cubic RhF3 (Fd-3m, #227) by DFT (r2SCAN) => average volume of rhodium atoms by Bader partitioning 12.1 Å3, average volume of fluorine atoms by Bader partitioning 13.5 Å3
tetragonal CaAgRhF6 (P42nm, #102) by DFT (r2SCAN) => average volume of silver atoms by Bader partitioning 19.4 Å3, average volume of calcium atoms by Bader partitioning 12.3 Å3, average volume of rhodium atoms by Bader partitioning 12.2 Å3, average volume of fluorine atoms by Bader partitioning 15.0 Å3
rhombohedral La8P3OSe4 (R-3m, #166) by r2SCAN+rVV10 => average volume of lanthanum atoms by Bader partitioning 22.9 Å3, average volume of phosphorus atoms by Bader partitioning 30.7 Å3, average volume of oxygen atoms by Bader partitioning 17.8 Å3, average volume of selenium atoms by Bader partitioning 32.8 Å3
YIrP (P213) by DFT (r2SCAN) => average volume of yttrium atoms by Bader partitioning 15.2 Å3, average volume of iridium atoms by Bader partitioning 24.8 Å3, average volume of phosphorus atoms by Bader partitioning 17.2 Å3
orthorhombic Y3ZnSn2 (Pnma, #62) by DFT (r2SCAN) => average volume of yttrium atoms by Bader partitioning 18.8 Å3, average volume of zinc atoms by Bader partitioning 23.3 Å3, average volume of tin atoms by Bader partitioning 39.4 Å3
Ir2CrGe (I4/mmm) by DFT (r2SCAN) => average volume of iridium atoms by Bader partitioning 17.2 Å3, average volume of chromium atoms by Bader partitioning 9.1 Å3, average volume of germanium atoms by Bader partitioning 11.8 Å3
cubic Sc2ZnIn (Fm-3m, #225) by DFT (r2SCAN) => average volume of scandium atoms by Bader partitioning 12.9 Å3, average volume of zinc atoms by Bader partitioning 24.3 Å3, average volume of indium atoms by Bader partitioning 31.8 Å3
orthorhombic TiPd2Pt3 (Cmmm, #65) by DFT (r2SCAN) => average volume of titanium atoms by Bader partitioning 8.9 Å3, average volume of palladium atoms by Bader partitioning 14.7 Å3, average volume of platinum atoms by Bader partitioning 17.2 Å3
GdAg2 (I4/mmm) by DFT (r2SCAN) => average volume of gadolinium atoms by Bader partitioning 18.1 Å3, average volume of silver atoms by Bader partitioning 23.6 Å3
monoclinic Sr3Zn4Sn2 (C2/m, #12) by DFT (r2SCAN) => average volume of strontium atoms by Bader partitioning 20.6 Å3, average volume of zinc atoms by Bader partitioning 25.3 Å3, average volume of tin atoms by Bader partitioning 39.2 Å3
monoclinic Fe3Pt4Cu2 (C2/m, #12) by DFT (r2SCAN) => average volume of iron atoms by Bader partitioning 10.1 Å3, average volume of platinum atoms by Bader partitioning 17.7 Å3, average volume of copper atoms by Bader partitioning 10.7 Å3
Rb2Pu2Br7 (Cmmm) by r2SCAN+U => average volume of rubidium atoms by Bader partitioning 29.3 Å3, average volume of plutonium atoms by Bader partitioning 23.7 Å3, average volume of bromine atoms by Bader partitioning 40.7 Å3
hexagonal Y3Mg3Pd2Pt (P-62m, #189) by DFT (r2SCAN) => average volume of yttrium atoms by Bader partitioning 17.1 Å3, average volume of magnesium atoms by Bader partitioning 7.6 Å3, average volume of palladium atoms by Bader partitioning 37.7 Å3, average volume of platinum atoms by Bader partitioning 44.4 Å3
YCu2AlGe (I4mm) by DFT (r2SCAN) => average volume of yttrium atoms by Bader partitioning 15.9 Å3, average volume of copper atoms by Bader partitioning 17.7 Å3, average volume of aluminum atoms by Bader partitioning 10.6 Å3, average volume of germanium atoms by Bader partitioning 22.6 Å3
Sc2Ir3PtSi4 (P-4m2) by DFT (r2SCAN) => average volume of scandium atoms by Bader partitioning 11.2 Å3, average volume of iridium atoms by Bader partitioning 25.1 Å3, average volume of platinum atoms by Bader partitioning 21.3 Å3, average volume of silicon atoms by Bader partitioning 9.9 Å3
trigonal KSrLaCl6 (P-31c, #163) by r2SCAN+rVV10 => average volume of potassium atoms by Bader partitioning 22.0 Å3, average volume of strontium atoms by Bader partitioning 19.0 Å3, average volume of lanthanum atoms by Bader partitioning 20.9 Å3, average volume of chlorine atoms by Bader partitioning 38.2 Å3
tetragonal Ca3Hg2 (P4/mbm, #127) by DFT (r2SCAN) => average volume of calcium atoms by Bader partitioning 18.4 Å3, average volume of mercury atoms by Bader partitioning 47.7 Å3
orthorhombic AgBiPtTe3 (Pnma, #62) by r2SCAN+rVV10 => average volume of silver atoms by Bader partitioning 21.0 Å3, average volume of bismuth atoms by Bader partitioning 26.7 Å3, average volume of platinum atoms by Bader partitioning 22.7 Å3, average volume of tellurium atoms by Bader partitioning 31.0 Å3
cubic ErBe13 (Fm-3c, #226) by DFT (r2SCAN) => average volume of erbium atoms by Bader partitioning 15.1 Å3, average volume of beryllium atoms by Bader partitioning 8.9 Å3
hexagonal VMnP (P-62m, #189) by DFT (r2SCAN) => average volume of vanadium atoms by Bader partitioning 9.7 Å3, average volume of manganese atoms by Bader partitioning 10.5 Å3, average volume of phosphorus atoms by Bader partitioning 16.0 Å3
cubic Ba2PdCmO6 (Fm-3m, #225) by DFT (r2SCAN) => average volume of barium atoms by Bader partitioning 22.5 Å3, average volume of palladium atoms by Bader partitioning 10.8 Å3, mean atomic basin volume of curium from Bader analysis 14.4 Å3, average volume of oxygen atoms by Bader partitioning 12.8 Å3
rhombohedral NiRu2PtAl4 (R-3m, #166) by DFT (r2SCAN) => average volume of nickel atoms by Bader partitioning 15.9 Å3, average volume of ruthenium atoms by Bader partitioning 22.5 Å3, average volume of platinum atoms by Bader partitioning 23.7 Å3, average volume of aluminum atoms by Bader partitioning 5.0 Å3
CsMnICl6 (C2) by r2SCAN+U+rVV10 => average volume of cesium atoms by Bader partitioning 38.1 Å3, average volume of manganese atoms by Bader partitioning 9.9 Å3, average volume of iodine atoms by Bader partitioning 33.6 Å3, average volume of chlorine atoms by Bader partitioning 31.5 Å3
Pd2VAl (P4/mmm) by DFT (r2SCAN) => average volume of palladium atoms by Bader partitioning 20.0 Å3, average volume of vanadium atoms by Bader partitioning 11.9 Å3, average volume of aluminum atoms by Bader partitioning 5.8 Å3